DFT results

| Compound | Symmetry | Case | Functional | Remark | Result |
|---|---|---|---|---|---|
| Hf3Co6Ga2 | Im-3m | - | DFT (r2SCAN) | - | volume 14 Å³/atom |
| cubic MgGdCu2 | Fm-3m, No. 225 | - | DFT (r2SCAN) | - | elastic Debye temperature 228.5 K |
| monoclinic Sr2Bi2O2S3 | C2/m, No. 12 | manganese dopant on a bismuth site, growth conditions most conducive to defect formation | r2SCAN with HSE06 band edges | - | formation energy with Fermi level at valence band top (charge +3) 0.29 eV |
| rhombohedral LuCuO2 | R-3m, No. 166 | - | DFT (r2SCAN) | - | density 7.76 g/cm³; energy above competing phases 31 meV/atom; cohesive energy 6.05 eV/atom |
| cubic Ra2CdRuO6 | Fm-3m, No. 225 | - | DFT (r2SCAN) | With all its spins parallel, the crystal lies 3.7 meV per spin above this order in r2SCAN, which is far more than in the model. So its spins don't follow the model, and none of these values can be relied on | mean spins with what they induce (Ru) 1.93 μB |
| orthorhombic Ca2YAgAu2In3 | Amm2, No. 38 | - | DFT (r2SCAN) | - | wavelength (dip in reflectance) 470 nm; reflectance (dip in reflectance) 49 % |
| Cd3HgSeTe3 | R3m | - | HISS | - | volume 33 Å³/atom |
| monoclinic NiCu(001) surface | C2/m, No. 12 | t_film = 7.7 Å | MEAM (force field) | - | surface energy 1.7 J/m2 |
| tetragonal AlBP2 | P-4m2, No. 115 | - | r2SCAN0 | - | calculated band gap 2.2 eV |
| orthorhombic MnAs3 | Pnma, No. 62 | - | DFT (r2SCAN) | - | site moments (Mn) 3.67 μB |
| orthorhombic ordered Mg3PdAl0.5Ga0.5 | Pmm2, No. 25 | +1% strain applied along the [010] axis | DFT (r2SCAN) | - | volume 19 Å³/atom |
| orthorhombic ZrMoSi | Fmmm, No. 69 | - | DFT-PBEsol | - | volume 16 Å³/atom |